| Compound | Symmetry | System | Functional | Remark | Result |
|---|---|---|---|---|---|
| Sc3Au2Zn | P-3m1 | - | r2SCAN | - | Im ε_inter at ħω = 0.5 eV 88; Im ε_inter at ħω = 0.75 eV 29; Im ε_inter at ħω = 1 eV 14; Im ε_inter at ħω = 1.25 eV 10; Im ε_inter at ħω = 1.5 eV 9.8; Im ε_inter at ħω = 2 eV 9.6 |
| Be1 Ga1 N1 S1 | No. 156 | - | r2SCAN | - | density 4.08 g/cc; ΔE vs. competing phases 69 meV/atom; cohesive energy (E_coh) 4.48 eV/atom |
| Ba5Bi3F | I4/mcm | - | r2SCAN+rVV10 | - | Ba 5p orbital occupancy per atom 6.0; VBM-referenced center of mass of the occupied Ba 5p partial DOS -13.97 eV; Bi 6s orbital occupancy per atom 1.8; VBM-referenced center of mass of the occupied Bi 6s partial DOS -9.74 eV; Bi 6p orbital occupancy per atom 4.8; VBM-referenced center of mass of the occupied Bi 6p partial DOS -1.25 eV |
| Y2PbTe4 | C2/m | (001) surface, 20.4 Å film | HSE12+SOC | - | calculated smallest valence-to-conduction band gap at the same k-point 1.114 eV |
| Cl1 O4 Tm1 W1 | No. 2 | - | r2SCAN | - | Tm 5d orbital occupancy per atom 1.1; VBM-referenced center of mass of the occupied Tm 5d partial DOS -3.24 eV; W 5d orbital occupancy per atom 3.1; VBM-referenced center of mass of the occupied W 5d partial DOS -4.47 eV; O 2p orbital occupancy per atom 4.8; VBM-referenced center of mass of the occupied O 2p partial DOS -2.93 eV |
| VSe2 | R-3m | - | r2SCAN + SOC | - | vanadium orbital moment m_orb for S ∥ c -0.029 μB; orbital moment of V for a-axis magnetisation -0.023 μB |
| Au2 La8 Ru1 | No. 12 | - | r2SCAN | - | 44 component of the elastic stiffness tensor in Voigt notation 16.5 GPa; 55 component of the elastic stiffness tensor in Voigt notation 13.1 GPa; 66 component of the elastic stiffness tensor in Voigt notation 22.7 GPa; 15 component of the elastic stiffness tensor in Voigt notation -8.0 GPa; 25 component of the elastic stiffness tensor in Voigt notation -3.2 GPa; 35 component of the elastic stiffness tensor in Voigt notation -2.6 GPa |
| Cr1 Mn1 V2 | No. 216 | - | r2SCAN | - | bare plasma frequency ωpl 4.93 eV; rms band velocity at the Fermi level 4.19 ×10⁵ m/s; resistivity–mean free path product (ρλ) 9.21 ×10⁻¹⁶ Ω m²; spin polarization P of the electric current -14 % |
| Ba2 Ga1 Te5 Y1 | No. 36 | Ga antisite on the Y site, in the growth that favours it most | r2SCAN+rVV10 with HSE06 band edges | - | formation energy ΔEf with the Fermi level at the center of the bandgap 0.85 eV |
| Ga3SiCN3 | Pm | - | SCAN+rVV10 | - | ΔHf -0.62 eV/atom |
| Ru4 Sc1 Zr5 | No. 123 | - | r2SCAN | - | cell volume per atom 18.5 Å³/atom |
| BaAl2H8 | R-3m | (10-14) surface | r2SCAN | - | surface energy γ 0.22 J/m^2 |
| cadmium gallate spinel | - | temperature: 300, bands: hse06, carriers: electrons, doping: 19 | perturbation theory (r2SCAN) | - | ε∞ (AMSET input) 4.1 |
| Ca1 Mn2 N1 P1 | No. 63 | - | r2SCAN | - | spacing between the uppermost valence band and the next one of like spin 0.31 eV |
| a-Sc₀.₃₆Al₀.₃₅Hf₀.₂₉O₁.₆₄₅ | - | - | r2SCAN+rVV10 | a learned potential made the glass | average Born effective charge of Al 2.91 e; average Born effective charge of Hf 4.73 e; average Born effective charge of O -2.25 e; average Born effective charge of Sc 3.69 e |
| Br2 Ca1 Cl1 K1 | No. 63 | - | r2SCAN+rVV10 | - | c-axis hole effective mass 1.4 m₀; b-axis hole mass mh,b 2.3 m₀; hole eff. mass (a direction) 3.6 m₀ |
| C6 Gd1 N9 | No. 63 | - | r2SCAN | - | bulk modulus B0 31 GPa |
| Rh1 Zn1 Zr1 | No. 189 | - | r2SCAN | - | lightness in the CIE L*a*b* color space 76; CIELAB a* (+ red, − green) -1; color parameter b* -5; chroma C* 5 |
| As1 Ca2 O7 V1 | No. 8 | mobile electrons | HSE06 + SOC | The electrons are so heavy that they may hop rather than move in bands, which the calculation assumes | Seebeck coefficient α for a doping density of 1e+18/cm³ at 900 K -864 μV/K; Seebeck coefficient α for a doping density of 1e+19/cm³ at 900 K -666 μV/K; Seebeck coefficient α for a doping density of 1e+20/cm³ at 900 K -467 μV/K; Seebeck coefficient α for a doping density of 1e+21/cm³ at 900 K -267 μV/K |
| Fe1 O6 Pd1 Sb1 | No. 163 | - | r2SCAN+U shifted to the HSE06 gap | - | static refractive index n(0) 2.48; high-frequency dielectric constant ε∞ 6.13; index of refraction n for 589 nm light 2.66; long-wavelength birefringence 0.151; optical anisotropy Δn (589 nm) 0.163; Abbe no. 9.3 |
| a-Al2O3–SiO2–La2O3 (40.5 mol% Al2O3, 47.3 mol% SiO2, 12.2 mol% La2O3) | - | - | r2SCAN | a learned potential made the glass | formation energy per atom (ΔEf) -3.182 eV/atom |
| As1 Ir1 Ni1 O6 | No. 163 | - | HSE06 | - | maximum magnitude of the atomic-sphere moment μ(Ni) 1.72 μB; maximum magnitude of the atomic-sphere moment μ(Ir) 0.84 μB |
| Al1 Cu1 F7 Na2 | No. 74 | - | r2SCAN | - | b-axis hole mass mh,b 2.5 m₀; c-axis hole effective mass 5.0 m₀ |
| C3H12Ga2N2Se7 | P21 | - | r2SCAN+rVV10 | - | calculated Eg 1.86 eV |
| ordered inverse spinel zinc orthostannate | No. 91 | - | r2SCAN | - | powder SHG coefficient 0.00 pm/V; maximum SHG coefficient d for parallel pump and harmonic polarizations 0.00 pm/V |
| Cu9 Dy2 Mn3 P7 | No. 174 | - | r2SCAN | - | lightness in the CIE L*a*b* color space 76; CIELAB a* (+ red, − green) 0.00; color parameter b* 3; chroma C* 3 |
| Mg1 Sr2 Zn1 | No. 123 | +1.12% shear strain between [100] and [001] | PET-OMat-S (machine-learned potential) | - | lowest optical-branch frequency at the BZ center (negative for an imaginary mode) 73.77 cm⁻¹ |
| V5Te8 | C2/m | - | r2SCAN+rVV10 | - | bulk modulus B0 54 GPa |
| Cs1 I4 Li1 Sr1 | No. 11 | - | r2SCAN+rVV10 | - | dNN(Li–I) 2.66 Å; dNN(Sr–I) 3.25 Å; dNN(Cs–I) 3.67 Å |
| anti-CdI2-type dititanium oxide | - | no spin | r2SCAN | - | cell volume per atom 12.1 Å³/atom |
| Be6 Ir7 U4 | No. 229 | - | r2SCAN | - | ΔHf -0.48 eV/atom |
| Cu1 Ni1 Sr2 | No. 160 | - | MACE-MPA-0 (machine-learned potential) | without LO-TO splitting | top zone-centre optical mode 183 cm⁻¹ |